Compound, Space group, Case, Functional, Result
rhombohedral WTe₇S₁₆, #166, -, HSE06+D3, computed electronic band gap 0.00 eV
TiMoB, Cmcm, -, r2SCAN meta-GGA, elastic stiffness constant C11 424 GPa; elastic stiffness constant C12 138 GPa; elastic stiffness constant C13 105 GPa; elastic stiffness constant C22 472 GPa; elastic stiffness constant C23 105 GPa; elastic stiffness constant C33 508 GPa
SrCoSbO5, C2/c, -, r2SCAN+U, dω/dP of the highest-frequency phonon 8.6 cm-1/GPa; mode gamma of the highest-energy phonon 1.11; minimum mode Grüneisen parameter for frequencies at or above 50 cm-1 -3.8; bulk modulus B 105 GPa
Pd2P, Pnma, -, r2SCAN meta-GGA, "colour parameter L* 78; CIELAB a* (+ red, − green) 1; b* (CIELAB color) 8; chroma C* 8"
Y2Fe2In, Cmmm, -, r2SCAN meta-GGA, cell volume per atom 20.7 Å³/atom
hexagonal SrGaSbO, #186, -, HSE06 with spin–orbit coupling, σ/τ at zero doping and T = 900 K 0.0012 ×10¹⁸ per Ω m s
monoclinic CsLiSO₃·2H₂O, #8, -, r2SCAN meta-GGA, bulk modulus divided by modulus of rigidity 2.67; longitudinal wave speed c_L 3.78 km s⁻¹; sound velocity v_T (shear mode) 1.89 km s⁻¹; average sound speed v_avg 2.12 km s⁻¹; Debye characteristic temperature 271 K; κ_min 0.77 W/(m·K)
C15b LaMgNi₄, -, "(100)-oriented surface, terminated by half a layer of La over 2 Ni", r2SCAN meta-GGA, surface energy 1.45 J/m^2